Computed values

Sc3Hf4ZrN8 [R-3m] / r2SCAN / energy above the ground-state hull: 10 meV per atom / cohesive energy (E_coh): 7.16 eV/atom / density of states at the Fermi energy: 0.24 per eV per atom / bare Sommerfeld coefficient: 9.0 mJ/(mol K²) / density: 9.45 g cm⁻³ / DFT+SOC formation energy: -2.063 eV/atom
Sc4Pd2ZnGa [R-3m] / r2SCAN / energy above the ground-state hull: 23 meV per atom / cohesive energy (E_coh): 4.29 eV/atom / density of states at the Fermi energy: 0.60 per eV per atom / bare Sommerfeld coefficient: 11.36 mJ/(mol K²) / density: 5.99 g cm⁻³
Eu4Os6O19 [I23] / r2SCAN / energy above the ground-state hull: 0.0 meV per atom / cohesive energy (E_coh): 5.74 eV/atom / density of states at the Fermi energy: 0.69 per eV per atom / bare Sommerfeld coefficient: 47.6 mJ/(mol K²) / density: 9.20 g cm⁻³ / DFT+SOC formation energy: -1.905 eV/atom
Ni4Sn3Sb9 [Cm] / r2SCAN / energy above the ground-state hull: 18 meV per atom / cohesive energy (E_coh): 3.33 eV/atom / density of states at the Fermi energy: 0.31 per eV per atom / bare Sommerfeld coefficient: 11.5 mJ/(mol K²) / density: 7.32 g cm⁻³ / DFT+SOC formation energy: -0.125 eV/atom
Ag6MnGeS8 [F-43m] / r2SCAN / energy above the ground-state hull: 82 meV per atom / cohesive energy (E_coh): 3.24 eV/atom / density of states at the Fermi energy: 0.48 per eV per atom / bare Sommerfeld coefficient: 18.1 mJ/(mol K²) / density: 4.86 g cm⁻³
LaIr2P [Cmcm] / r2SCAN / energy above the ground-state hull: 28 meV per atom / cohesive energy (E_coh): 6.46 eV/atom / density of states at the Fermi energy: 0.32 per eV per atom / bare Sommerfeld coefficient: 3.00 mJ/(mol K²) / density: 12.5 g cm⁻³ / DFT+SOC formation energy: -1.045 eV/atom
Ca2LaZn2Ga2 [R-3m] / r2SCAN / energy above the ground-state hull: 22 meV per atom / cohesive energy (E_coh): 2.87 eV/atom / density of states at the Fermi energy: 0.48 per eV per atom / bare Sommerfeld coefficient: 7.91 mJ/(mol K²) / density: 4.44 g cm⁻³
Ta8N [P42/mnm] / r2SCAN / energy above the ground-state hull: 7 meV per atom / cohesive energy (E_coh): 7.95 eV/atom / density of states at the Fermi energy: 0.71 per eV per atom / bare Sommerfeld coefficient: 15.03 mJ/(mol K²) / density: 16.22 g cm⁻³ / DFT+SOC formation energy: -0.348 eV/atom
Ag2Ga2Sn [P4/mbm] / r2SCAN / energy above the ground-state hull: 161 meV per atom / cohesive energy (E_coh): 2.78 eV/atom / density of states at the Fermi energy: 0.36 per eV per atom / bare Sommerfeld coefficient: 4.20 mJ/(mol K²) / density: 8.04 g cm⁻³ / DFT+SOC formation energy: 0.155 eV/atom
Sr3Zn2 [Immm] / r2SCAN / energy above the ground-state hull: 48 meV per atom / cohesive energy (E_coh): 1.78 eV/atom / density of states at the Fermi energy: 0.93 per eV per atom / bare Sommerfeld coefficient: 10.95 mJ/(mol K²) / density: 3.55 g cm⁻³
Na2PaUSe4 [P2/m] / r²SCAN+rVV10 / energy above the ground-state hull: 13 meV per atom / cohesive energy (E_coh): 4.77 eV/atom / density of states at the Fermi energy: 0.37 per eV per atom / bare Sommerfeld coefficient: 6.96 mJ/(mol K²) / density: 6.72 g cm⁻³ / DFT+SOC formation energy: -1.518 eV/atom
Sr5Cd4In [P4/mmm] / r2SCAN / energy above the ground-state hull: 5 meV per atom / cohesive energy (E_coh): 1.95 eV/atom / density of states at the Fermi energy: 0.67 per eV per atom / bare Sommerfeld coefficient: 15.9 mJ/(mol K²) / density: 5.03 g cm⁻³